ordered Sn0.5Ge0.5F2 (space group No. 4) by the Bethe-Salpeter equation (on r2SCAN's bands) -> total oscillator strength of the first bright exciton 0.74 per nm³, height of the lowest singlet exciton above the lowest triplet 962.8 meV, best-polarised oscillator strength of the first bright exciton 2.2 per nm³, binding energy of the lowest singlet exciton by the Bethe-Salpeter equation 0.938 eV, height of the first bright exciton above the lowest singlet 0.000 meV
SrPtCl6 (space group No. 166) by the Bethe-Salpeter equation (on r2SCAN's bands) -> total oscillator strength of the first bright exciton 0.27 per nm³, height of the lowest singlet exciton above the lowest triplet 312.7 meV, binding energy of the lowest singlet exciton by the Bethe-Salpeter equation 1.220 eV, height of the first bright exciton above the lowest singlet 958 meV
AgScP2Se6 (space group No. 163) by the Bethe-Salpeter equation (on r2SCAN's bands) -> total oscillator strength of the first bright exciton 0.24 per nm³, height of the lowest singlet exciton above the lowest triplet 68.2 meV, best-polarised oscillator strength of the first bright exciton 0.4 per nm³, binding energy of the lowest singlet exciton by the Bethe-Salpeter equation 0.245 eV, height of the first bright exciton above the lowest singlet 118 meV, separation of the lowest singlet from the first that isn't dark 32 meV
MgSbO2Cl (space group No. 11) by the Bethe-Salpeter equation (on r2SCAN's bands) -> total oscillator strength of the first bright exciton 1.49 per nm³, height of the lowest singlet exciton above the lowest triplet 433.0 meV, best-polarised oscillator strength of the first bright exciton 4.5 per nm³, binding energy of the lowest singlet exciton by the Bethe-Salpeter equation 0.587 eV, height of the first bright exciton above the lowest singlet 22 meV
Tl2PbBi2O6 (space group No. 147) by the Bethe-Salpeter equation (on r2SCAN's bands) -> total oscillator strength of the first bright exciton 0.39 per nm³, height of the lowest singlet exciton above the lowest triplet 87.0 meV, binding energy of the lowest singlet exciton by the Bethe-Salpeter equation 0.294 eV, height of the first bright exciton above the lowest singlet 0.000 meV
BiO(NO3) (space group No. 39) by the Bethe-Salpeter equation (on r2SCAN's bands) -> total oscillator strength of the first bright exciton 0.14 per nm³, height of the lowest singlet exciton above the lowest triplet 474.9 meV, best-polarised oscillator strength of the first bright exciton 0.4 per nm³, binding energy of the lowest singlet exciton by the Bethe-Salpeter equation 2.356 eV, height of the first bright exciton above the lowest singlet 1235 meV
GaAsO4 (space group No. 20) by the Bethe-Salpeter equation (on r2SCAN's bands) -> total oscillator strength of the first bright exciton 1.52 per nm³, height of the lowest singlet exciton above the lowest triplet 354.7 meV, best-polarised oscillator strength of the first bright exciton 4.6 per nm³, binding energy of the lowest singlet exciton by the Bethe-Salpeter equation 0.877 eV, height of the first bright exciton above the lowest singlet 571 meV, separation of the lowest singlet from the first that isn't dark 209 meV
Rb2Ge2O5 (space group No. 9) by the Bethe-Salpeter equation (on r2SCAN's bands) -> total oscillator strength of the first bright exciton 0.19 per nm³, height of the lowest singlet exciton above the lowest triplet 193.9 meV, best-polarised oscillator strength of the first bright exciton 0.6 per nm³, binding energy of the lowest singlet exciton by the Bethe-Salpeter equation 0.958 eV, height of the first bright exciton above the lowest singlet 3 meV, separation of the lowest singlet from the first that isn't dark 3 meV
Zn(OH)F (space group No. 62) by the Bethe-Salpeter equation (on r2SCAN's bands) -> total oscillator strength of the first bright exciton 0.29 per nm³, height of the lowest singlet exciton above the lowest triplet 85.0 meV, best-polarised oscillator strength of the first bright exciton 0.9 per nm³, binding energy of the lowest singlet exciton by the Bethe-Salpeter equation 0.647 eV, height of the first bright exciton above the lowest singlet 60 meV
Na2BeH4 (space group No. 11) by the Bethe-Salpeter equation (on r2SCAN's bands) -> total oscillator strength of the first bright exciton 0.55 per nm³, height of the lowest singlet exciton above the lowest triplet 369.4 meV, best-polarised oscillator strength of the first bright exciton 1.6 per nm³, binding energy of the lowest singlet exciton by the Bethe-Salpeter equation 1.295 eV, height of the first bright exciton above the lowest singlet 0.000 meV, separation of the lowest singlet from the first that isn't dark 0.000 meV
Sc2VO4(AsO4) (space group No. 119) by the Bethe-Salpeter equation (on r2SCAN's bands) -> total oscillator strength of the first bright exciton 0.71 per nm³, height of the lowest singlet exciton above the lowest triplet 313.1 meV, best-polarised oscillator strength of the first bright exciton 2.1 per nm³, binding energy of the lowest singlet exciton by the Bethe-Salpeter equation 1.357 eV, height of the first bright exciton above the lowest singlet 286 meV
cubic KMgCl3 by the Bethe-Salpeter equation (on r2SCAN's bands) -> total oscillator strength of the first bright exciton 5.95 per nm³, height of the lowest singlet exciton above the lowest triplet 223.0 meV, best-polarised oscillator strength of the first bright exciton 6.0 per nm³, binding energy of the lowest singlet exciton by the Bethe-Salpeter equation 0.832 eV, height of the first bright exciton above the lowest singlet 0.000 meV
CdCl2 (space group No. 166) by the Bethe-Salpeter equation (on r2SCAN's bands) -> total oscillator strength of the first bright exciton 0.91 per nm³, height of the lowest singlet exciton above the lowest triplet 182.7 meV, binding energy of the lowest singlet exciton by the Bethe-Salpeter equation 0.672 eV, height of the first bright exciton above the lowest singlet 188 meV; vs lab value: exciton binding energy = 0.5 eV